Computed values

ZnBeS$_2$ (zinc beryllium sulfide) (I$\bar{4}$2d) by HSE06 hybrid DFT => computed E$_g$ 4.15 eV
Cs$_3$Al$_2$Sb$_3$ (cesium aluminum antimonide) (P2$_1$/m), Mg incorporated on the Al sublattice, at the defect's most favorable μ limit by r2SCAN+rVV10 with HSE06 band edges (remark: further charges may be stable) => E$_{form}$ (E$_F$ at midgap) 0.23 eV
SrNbO3 (I4/mcm) by r2SCAN meta-GGA => E$_f$ -3.10 eV per atom
Yb-Mo-Al compound YbMo$_2$Al$_4$ (I4/mmm) by r2SCAN meta-GGA => E$_f$ -0.37 eV per atom
Ca$_3$InAs$_2$N (Immm) by r2SCAN with spin–orbit coupling (remark: The undoped crystal's own electrons and holes change the coefficient by 10 μV/K or more up to 10¹⁹ per cm³ at 300 K, up to 10²⁰ at 600 K and up to 10²⁰ at 900 K, and the second set's often at heavier doping and lower temperature too. Those values, of which some even have their sign reversed, hang on the gap, and on giving electrons and holes the same relaxation time. r2SCAN usually makes a gap too narrow. HSE06 gives these bands a gap of 0.02 eV) => electrical conductivity per relaxation time σ/τ of the undoped material at 300 K 0.86 ×10¹⁸ per Ω m s, electrical conductivity per relaxation time σ/τ of the undoped material at 600 K 2.5 ×10¹⁸ per Ω m s, electrical conductivity per relaxation time σ/τ of the undoped material at 900 K 5.0 ×10¹⁸ per Ω m s
In2AlGaS4 (Cm), -0.5% biaxial strain in the (010) plane by DFT (PBEsol) => computed minimum direct band gap 1.254 eV
NaFeP2O6F2 (P21/c) by r2SCAN+U => bulk modulus B 56 GPa
c-In$_2$O$_3$ by r2SCAN, harmonic => ω$_{max}$ (r2SCAN) 623 cm-1, lowest cell-doubling phonon frequency (r2SCAN, negative if imaginary) 65 cm-1, edge wavenumber ratio ν$_{high}$/ν$_{low}$ for the first gap in the r2SCAN lattice vibration spectrum (1 in the absence of a gap) 1.12, volumetric heat capacity at 298 K in the harmonic approximation (r2SCAN) 2.51 MJ/(m³·K)
RbCd(CO$_3$)F (P$\bar{6}$c2), holes in the valence band by HSE06 with spin–orbit coupling (remark: The holes are so heavy that they may hop rather than move in bands, which the calculation assumes) => maximum S²σ/τ at 300 K 23 ×10¹⁰ W/(m K² s), maximum S²σ/τ at 600 K 24 ×10¹⁰ W/(m K² s), maximum S²σ/τ at 900 K 23 ×10¹⁰ W/(m K² s)
Li$_5$MnCl$_8$ (lithium manganese chloride) (Cmmm) by r2SCAN+U shifted to the HSE06 gap => long-wavelength index of refraction 1.80, optical dielectric constant 3.24, n(589 nm) 1.88, optical anisotropy Δn in the long-wavelength limit 0.146, double refraction for 589 nm light 0.224, direct absorption edge (α = 1 μm⁻¹) 2.66 eV
Ca2EuI6 (C2/m) by r2SCAN+rVV10 => net spin moment 0.78 μB/atom
Cu$_3$VTe$_2$S$_2$ (Cmm2), holes in the valence band by r2SCAN with spin–orbit coupling (remark: The undoped crystal's own electrons and holes change the coefficient by 10 μV/K or more up to 10¹⁸ per cm³ at 600 K and up to 10¹⁹ at 900 K, and the second set's often at heavier doping and lower temperature too. Those values hang on the gap, and on giving electrons and holes the same relaxation time. r2SCAN usually makes a gap too narrow) => maximum PF/τ at 300 K with a Seebeck coefficient of at least 100 μV/K in magnitude 2.8 ×10¹⁰ W/(m K² s), maximum PF/τ at 600 K with a Seebeck coefficient of at least 100 μV/K in magnitude 20 ×10¹⁰ W/(m K² s)